First-principles data

tetragonal La2IrPdP2O2 in P-4m2 by r2SCAN -> imaginary part of the dielectric constant due to interband transitions at 3 eV 7.5, imaginary part of the dielectric constant due to interband transitions at 5 eV 5.0
orthorhombic Sr3In2Ge in Cmcm by r2SCAN -> imaginary part of the dielectric constant due to interband transitions at 3 eV 10, imaginary part of the dielectric constant due to interband transitions at 5 eV 4.4